Hf1 P4 Sc1 Zr2 (#10) | r2SCAN | cell volume (8 atoms): 146.9 Å³
Ta6 Ti1 (#148) | EAM (force field) | cell volume (hexagonal axes): 377.5 Å³ | number of atoms in the cell: 21
Ag2 Cl8 Cr1 Rb1 (#2) | r²SCAN+U+rVV10 | cell volume: 309.2 Å³ | number of formula units Z: 1
K2O2 (Cmce) | MACE-MPA-0 (a learned potential that was trained on PBE), at its own relaxed structure and not DFT's | cell volume (16 atoms): 319.0 Å³ | volume per atom: 19.94 Å³
FeB-type YPt | PET-MAD (a learned potential that was trained on r²SCAN), at its own relaxed structure and not DFT's | cell volume: 176.3 Å³ | number of formula units Z: 4
Al1 Ga3 N4 (#8) | PBEsol | cell volume: 180.3 Å³ | number of formula units Z: 2
Au2 Lu2 Sn1 (#127) | r2SCAN | cell volume: 223.0 Å³ | number of atoms in the cell: 10
Cu2 Mn3 O8 (#12) | r²SCAN+U | cell volume: 262.1 Å³ | number of formula units Z: 2 | volume per atom: 10.08 Å³
Ge1 Pt2 Zn2 (#164) | BLYP (remark: doubtful: it relaxed to a cell whose proportions differ from the given one's by over 8%) | cell volume: 91.30 Å³ | number of atoms in the cell: 5
Ga2 Ge1 Se1 (#122) | r²SCANh | cell volume: 377.6 Å³ | number of formula units Z: 4
LaPtAsO6 (P312) | r2SCAN | cell volume: 116.7 Å³ | number of formula units Z: 1
Mo1 Nb1 S1 Se3 (#156) | rev-vdW-DF2 | cell volume: 125.1 Å³ | number of formula units Z: 1
Lu4 O1 S5 (#5) | r2SCAN | cell volume: 432.9 Å³ | number of formula units Z: 2 | volume per atom: 21.65 Å³
Pd2CuAl4 (R-3m) | PBEsol | cell volume (hexagonal axes): 314.5 Å³ | number of formula units Z: 3
B2 O1 Pt2 (#139) | PBE | cell volume (Z = 2): 142.9 Å³
Ga4AlN5 (I-4m2) | r2SCAN | cell volume (20 atoms): 223.6 Å³
Pd1 Pt1 Sn2 (#164) | PET-OMat-S (machine-learned potential) | cell volume (4 atoms): 83.17 Å³
C2 Cs1 Mn1 O6 (#2) | r²SCAN+U | cell volume (Z = 1): 141.4 Å³ | volume per atom: 14.14 Å³
Nb1 O7 Y3 (#63) | HSE06 | cell volume (Z = 4): 571.3 Å³
Pb1 Se6 Sr5 (#162) | GAM | cell volume: 395.5 Å³ | number of atoms in the cell: 12 | volume per atom: 32.96 Å³
PdPt4Ag4 (I4/mmm) | r2SCAN | cell volume: 286.9 Å³ | number of formula units Z: 2 | volume per atom: 15.94 Å³
Pt1 Rh1 (#166) | RPBE | cell volume (hexagonal axes): 91.08 Å³ | number of atoms in the cell: 6
Co1 S4 Ta1 (#31) | r²SCAN+rVV10 | cell volume (24 atoms): 441.1 Å³
Al1 Ge2 O6 Ta1 (#225) | PBEsol | cell volume: 448.5 Å³ | number of atoms in the cell: 40